Computed values

AlSnSbO6 (P312), gap: HSE06, wavelength: 589, thickness: 500 / r2SCAN with independent particles and HSE06's gap / electronic permittivity by independent particles: 3.64
LaAu2Al2 (P4/nmm) / r2SCAN / density: 9.37 g/cm³ / energy above competing phases: -43 meV/atom / cohesive energy: 4.42 eV/atom / states at Fermi level: 0.54 per eV per atom
CdAs2O6 (P-31m, No. 162), P = 6 GPa / PBEsol / lowest optical phonon at the zone centre (negative if imaginary): 131.9 cm⁻¹ / mean lattice thermal conductivity at 300 K: 13.21 W/(m K) / lattice thermal conductivity across the c axis at 300 K: 15.45 W/(m K) / lattice thermal conductivity along the c axis at 300 K: 8.726 W/(m K) / mean lattice thermal conductivity at 300 K with a single isotope of each element: 13.41 W/(m K)
BiAu2 (P63/mmc, No. 194) / PBEsol / calculated band gap: 0.00 eV [experiment: BiAu2 (phase not stated): band gap = 0 eV (a metal, no gap)]
zinc-blende CdSe / PBEsol (remark: doubtful) / mean linear thermal expansion coefficient at 300 K: 3.600 10⁻⁶/K [experiment: CdSe (P63mc): linear thermal expansion coefficient = 3.8 10⁻⁶/K (300 K)]
Pt2Pd3Ge2Sn3 (P3m1, No. 156) / r2SCAN / volume: 20.1 Å³/atom
AlBeThC2 (P3m1, No. 156) / vdW-DF-cx / density: 7.74 g/cm³ / states at Fermi level: 0.32 per eV per atom
Ta3Ru2Al (P4/mmm) / PBEsol / lowest optical phonon at the zone centre (negative if imaginary): 72.70 cm⁻¹ / resistivity from phonons at 300 K (in the basal plane): 35.52 μΩ cm / resistivity from phonons at 300 K (along c): 127.9 μΩ cm / electron-phonon coupling constant λ: 0.711 / electrons' mean free path at 300 K: 4.195 nm